Calculated properties

formula & space group & system & theory & remark & CBM effective mass [mₑ] \\
\hline
Sr11Os4O24 & C2/c, No. 15 & - & r²SCAN & - & 9.40 \\
C4H8N2O2Se & P-1, No. 2 & uniaxial ε_[010] = +3%, ε_⊥ = 0 & HSE06+D3 & doubtful: the differences between the cells may be largely numerical noise or rounding & 3.33 \\
NaLiGeF6 & P312, No. 149 & - & DFT-LDA & - & 0.68 \\
C10H8 & P21/c & at 1 GPa & rVV10 & - & 2.99 \\